First-principles data

Q: What does r²SCAN give for α-Al2O3 (space group R-3c, rhombohedral)?
A: The specific heat capacity at 300 K is 0.786 J g⁻¹ K⁻¹.

Task: estimate the r²SCAN result for hexagonal CaCuP (space group P6_3/mmc, hexagonal).
Answer: specific heat capacity at 300 K 0.523 J g⁻¹ K⁻¹

Task: estimate the r²SCAN result for pyrite-type P2Pt.
Answer: specific heat capacity at 300 K 0.242 J g⁻¹ K⁻¹

Q: What does r2SCAN+rVV10 give for ScSb3Te6 (space group R-3m)?
A: The specific heat capacity at 300 K is 0.210 J g⁻¹ K⁻¹.